compound & symmetry & functional & remark & result \\
\hline
ScInS$_{2}$ & P6$_{3}$/mmc, #194 & HSE06 hybrid DFT & - & unit cell volume (8 atoms) 180.8 Å³ \\
Sc$_{4}$TiN$_{4}$ & I4/m, #87 & r2SCAN meta-GGA & - & unit cell volume (Z = 2) 221.4 Å³; volume per atom 12.30 Å³ \\
Mg$_{2}$InN & Cmcm, #63 & r2SCAN meta-GGA & - & volume of the unit cell 268.5 Å³; number of formula units Z 4; volume per atom 16.78 Å³ \\
Mg2Lu3In & Cmmm & DFT (PBEsol) & - & cell volume 293.0 Å³; number of formula units Z 2; volume per atom 24.41 Å³ \\
Sn$_{2}$SeTe & R$\bar{3}$m, #166 & DFT (PBE) & - & unit-cell volume (hexagonal axes) 363.3 Å³; number of atoms in the cell 12 \\
Li4ReO4 & I4/m & CHGNet 0.3.0 (machine-learned potential) & doubtful: it relaxed to a cell whose proportions differ from the given one's by over 8% & unit cell volume (Z = 2) 174.7 Å³ \\
NpIrPtGaSi & Cmme, #67 & r2SCAN meta-GGA & - & unit cell volume (Z = 4) 358.0 Å³ \\
Y$_{2}$RuRh & Fm$\bar{3}$m, #225 & r2SCAN meta-GGA & - & volume of the conventional unit cell 314.9 Å³; number of formula units Z 4 \\
MgZn$_{4}$O$_{5}$ & P3m1, #156 & r2SCAN meta-GGA & - & volume of the conventional unit cell 236.8 Å³; number of formula units Z 2 \\
AuIn$_{2}$ & P4/nmm, #129 & r2SCAN meta-GGA & - & conventional cell volume (Z = 2) 138.4 Å³; volume per atom 23.07 Å³ \\
Y2AlSi2 & Immm & r2SCAN meta-GGA & - & unit cell volume (Z = 2) 203.5 Å³ \\
Pt2AgCu5 & I4/mmm & DFT (PBEsol) & - & unit-cell volume 208.0 Å³; number of atoms in the cell 16 \\